We ran PBEsol on monoclinic La$_{2}$BN$_{3}$ (C2/m, monoclinic) and found that its volume of the conventional unit cell (24 atoms) is 342.2 Å³.
We ran r²SCAN on orthorhombic SrP$_{6}$N$_{12}$H$_{4}$ (Fmm2, orthorhombic) and found that its unit cell volume is 987.2 Å³ and its number of atoms in the cell is 92.
When cubic Ba$_{2}$UPbO$_{6}$ (Fm-3m, cubic) is calculated with PBEsol, the unit-cell volume is 707.0 Å³ and the number of formula units Z is 4.
We ran r²SCAN+rVV10 on MgZn2As2 (P-3m1) and found that its cell volume is 93.90 Å³ and its number of formula units Z is 1.
We ran r²SCAN on Ba2CaWN4 (Fddd) and found that its cell volume is 2337 Å³ and its number of atoms in the cell is 128.
We ran r²SCAN on triclinic ScTi$_{3}$S$_{6}$ (P-1, triclinic) and found that its unit cell volume is 192.2 Å³ and its number of formula units Z is 1.
When rhombohedral In$_{4}$AlN$_{2}$Sb$_{3}$ (R3m, rhombohedral) is calculated with r²SCAN, the unit-cell volume (hexagonal axes, Z = 3) is 762.6 Å³.
We ran PBEsol on hexagonal V$_{3}$Zn$_{3}$Al (P6$_{3}$/m, hexagonal) and found that its unit cell volume is 189.1 Å³ and its number of atoms in the cell is 14.
We ran vdW-DF-cx on trigonal In$_{2}$GaP$_{2}$Sb (P3m1, trigonal) and found that its volume of the unit cell (Z = 1) is 164.0 Å³ and its volume per atom is 27.34 Å³.
When orthorhombic HfZrNb$_{2}$N$_{4}$ (Cmmm, orthorhombic) is calculated with PET-OMat-S (machine-learned potential), the unit cell volume is 183.4 Å³ and the number of formula units Z is 2.
We ran r²SCAN+U on rhombohedral TiNb$_{3}$O$_{6}$ (R-3, rhombohedral) and found that its unit cell volume (hexagonal axes, 60 atoms) is 786.0 Å³ and its volume per atom is 13.10 Å³.
When rhombohedral Ag$_{3}$Cd$_{3}$Ga$_{11}$Te$_{20}$ (R3, rhombohedral) is calculated with r²SCAN+rVV10, the unit cell volume (hexagonal axes) is 3380 Å³ and the number of formula units Z is 3.
When trigonal Lu$_{2}$CoGaO$_{6}$ (P31m, trigonal) is calculated with r²SCAN+U, the cell volume is 352.8 Å³, the number of atoms in the cell is 30 and the volume per atom is 11.76 Å³.
We ran r²SCAN on monoclinic PtPdTe$_{2}$Se$_{2}$ (P2$_{1}$/c, monoclinic) and found that its cell volume V is 266.3 Å³ and its number of formula units Z is 2.
When rhombohedral BaSr$_{2}$Ca$_{3}$As$_{6}$ (R32, rhombohedral) is calculated with PBEsol, the unit cell volume (hexagonal axes) is 1038 Å³ and the number of atoms in the cell is 36.
We ran rVV10 on monoclinic AlGeSe (C2/m, monoclinic) and found that its unit cell volume (Z = 4) is 303.0 Å³.
We ran SevenNet-0 (machine-learned potential) on cubic Co$_{3}$In (Pm-3m, cubic) and found that its volume of the unit cell (Z = 1) is 52.60 Å³.
When tetragonal Pd$_{7}$CuAs$_{2}$ (I4/mmm, tetragonal) is calculated with r²SCAN, the cell volume is 313.8 Å³, the number of atoms in the cell is 20 and the volume per atom is 15.69 Å³.
We ran PET-OMAD-S (machine-learned potential) on rock-salt ScBi (Fm-3m, cubic) and found that its unit-cell volume is 209.2 Å³ and its number of formula units Z is 4.
We ran LDA on tetragonal CdSn$_{4}$Se$_{5}$ (I4/mmm, tetragonal) and found that its unit-cell volume is 511.5 Å³ and its number of formula units Z is 2.
We ran r²SCAN on Li2Ag (P6/mmm) and found that its unit-cell volume is 48.78 Å³ and its number of formula units Z is 1.
When orthorhombic Ti$_{2}$AuB$_{2}$ (Cmmm, orthorhombic) is calculated with r²SCAN, the unit cell volume (10 atoms) is 117.5 Å³ and the volume per atom is 11.75 Å³.
When triclinic C$_{32}$H$_{40}$N$_{2}$S$_{2}$ (P-1, triclinic) is calculated with r²SCAN+rVV10, the cell volume V is 662.7 Å³ and the number of formula units Z is 1.
When EuMnO3 (Pnma) is calculated with BLYP, the volume of the conventional unit cell is 236.0 Å³, the number of atoms in the cell is 20 and the volume per atom is 11.80 Å³.
When InGaAs2 (P3m1) is calculated with PBEsol+D3(BJ), the unit cell volume (4 atoms) is 99.14 Å³.
We ran r²SCAN on Li3Au3GeSb2 (Imm2) and found that its unit-cell volume (Z = 2) is 360.9 Å³.
When Al3NiCu2 (P4mm) is calculated with PBEsol, the unit-cell volume (6 atoms) is 75.87 Å³ and the volume per atom is 12.64 Å³.
When hexagonal Mn$_{4}$C$_{2}$AsCl (P-6m2, hexagonal) is calculated with SevenNet-0 (machine-learned potential), the unit-cell volume (8 atoms) is 89.99 Å³ and the volume per atom is 11.25 Å³.
When tetragonal PbTiO$_{2}$S (P4/mmm, tetragonal) is calculated with LDA, the cell volume (Z = 1) is 73.48 Å³.
We ran r²SCAN on face-centered cubic Gd and found that its unit cell volume is 130.9 Å³ and its number of atoms in the cell is 4.
When orthorhombic Tl$_{5}$Nb$_{2}$S$_{4}$Br$_{9}$ (Immm, orthorhombic) is calculated with r²SCAN+rVV10, the cell volume V (40 atoms) is 1146 Å³.
We ran r²SCAN+D4 on KAsF6 (C2/m) and found that its unit cell volume is 234.9 Å³ and its number of atoms in the cell is 16.